Simulation summary

formula & space group & case & theory & cleavage energy [J/m²] \\
\hline
rhombohedral Bi2Se3 & R-3m & sheet, 3 layers & DFT (LDA) & 0.3 \\
Zr2SSe3 & Cm & sheet, 2 layers & r²SCAN+D3(BJ) & 0.4 \\
AgBiPCl & R3m & 2D form, 3-layer slab & rev-vdW-DF2 & 1.1 \\
Bi₃SbTe₆ & Cm & 2D form, 1 ML & PBE+D3(BJ) & 0.5 \\
6R-TaS2 & R3m & sheet, 2 layers & PBE+D3(BJ) & 0.7 \\
TiS₂ & P3̄m1 & 2D form, 3-layer slab & PBE+D3(BJ) & 0.6 \\
MoSTe & Cm & 2D form, 1 ML & PET-OMAD-S+D3(BJ) (machine-learned potential) & 0.9 \\
GeCr₂SiTe₆ & R3 & 2D form, 1 ML & MACE-MPA-0+D3(BJ) (machine-learned potential) & 0.4 \\